Computed values

With r²SCAN, we obtain for MgRh2Al3 in Cmcm a V_zz at the Mg nucleus of 3.67 ×10²¹ V/m², a quadrupole asymmetry parameter for magnesium of 0.65, a magnitude of the Mg quadrupole coupling constant of 17.7 MHz, a highest zero-field quadrupole resonance frequency of the Mg nuclei of 4.95 MHz, a V_zz at the Rh nucleus of -8.13 ×10²¹ V/m² and a quadrupole asymmetry parameter for rhodium of 0.03. Calculations on MnGdCsO3 in Cmcm, No. 63 with r2SCAN+U yield a m_e* along a of 0.47 mₑ, an electron effective mass along b of 0.56 mₑ and an electron effective mass along the c axis of 0.56 mₑ. Calculations on WCrPb2O6 in Fm-3m, No. 225 with PBEsol yield an enthalpy of formation of -1.7 eV/atom. Calculations on conduction electrons in Sr2GeSe2S2 in Ama2, No. 40 with HSE06 with spin–orbit coupling yield a S (300 K, doping 1e+18 cm⁻³) of -408 μV K⁻¹, a S (300 K, doping 1e+19 cm⁻³) of -217 μV K⁻¹ and a S (300 K, doping 1e+20 cm⁻³) of -72 μV K⁻¹. With HSE06 with spin–orbit coupling, we obtain for electrons in CdSb2O6 in P-31m a S (900 K, doping 1e+18 cm⁻³) of -471 μV K⁻¹, a S (900 K, doping 1e+19 cm⁻³) of -276 μV K⁻¹ and a S (900 K, doping 1e+20 cm⁻³) of -109 μV K⁻¹. Calculations on WZ GaAs with LDA yield a G_VRH of 43.75 GPa, a modulus of elasticity (Hill average) of 110.1 GPa, a stiffness matrix element C11 of 140.6 GPa, a stiffness matrix element C12 of 50.91 GPa, a stiffness matrix element C13 of 34.43 GPa and a stiffness matrix element C33 of 163.7 GPa. Measurements on GaAs (F-43m) find a Young's modulus of 116 GPa. Measurements on GaAs (zincblende, F-43m) find a shear modulus of 48.8 GPa (isotropic polycrystal average). With AM05, we obtain for chalcopyrite MgSiP2 in I-42d, No. 122 an enthalpy of formation of -0.4 eV/atom. With r²SCAN, we obtain for CaNaB5O9 in P21/c, No. 14 a V_zz at the Na nucleus of 1.01 ×10²¹ V/m², a quadrupole asymmetry parameter for sodium of 0.19, a magnitude of the Na quadrupole coupling constant of 2.53 MHz, a highest zero-field quadrupole resonance frequency of the Na nuclei of 1.27 MHz, a V_zz at the Ca nucleus of 3.47 ×10²¹ V/m² and a quadrupole asymmetry parameter for calcium of 0.22. With HSE06, we obtain for Al in place of Ge at the interface of NiGe(010) on Ge(001) (1.55×10¹⁴ per cm²) (remark: a lone dopant may differ; an idealized interface; the same calculation in r2SCAN failed its lab check) a Φ_Bn of 0.66 eV and a Schottky barrier height for holes of 0.09 eV. With HSE06 with spin–orbit coupling, we obtain for the Ge/GaAsP (P fraction 0.125) heterojunction, (110) orientation, at the in-plane lattice constant of AlAs a band offset VBM(Ge) − VBM(GaAs0.875P0.125) of 0.614 eV, a calculated energy gap of Ge of 0.670 eV and a calculated energy gap of GaAs0.875P0.125 of 1.34 eV. Calculations on Ca3GaN3 in R3m with r2SCAN shifted to the HSE06 gap yield a n_o(589 nm) of 2.47 and a n (E ∥ c, λ = 589 nm) of 2.22. With r²SCAN, we obtain for GaCr4V5 in P4/mmm, No. 123 a V 3d partial density of states at the Fermi level per eV per V atom of 0.83, a Cr 3d partial density of states at the Fermi level per eV per Cr atom of 0.48, a Ga 4s partial density of states at the Fermi level per eV per Ga atom of 0.019 and a Ga 4p partial density of states at the Fermi level per eV per Ga atom of 0.12. Calculations on U3ScO10 in P-1, No. 2 with r2SCAN+U yield a mean atomic volume of 15 Å³/atom. With BLYP, we obtain for RhTa2Zr2 in I4/mmm, No. 139 an average DOS within approximately ±0.2 eV of the Fermi level of 0.975 states/eV per atom. With HSE06, we obtain for a thin (001)-oriented layer of RhMg2Ca8 (thickness ≈ 13 Å, indices referred to the ordered cell) a work function of 2.9 eV. Calculations on non-crystalline In0.67Al0.33O1.5 with r2SCAN+rVV10 (remark: a learned potential made the glass) yield a c_v (harmonic, 500 K) of 0.503 J g⁻¹ K⁻¹ and a c_v (harmonic, 600 K) of 0.520 J g⁻¹ K⁻¹.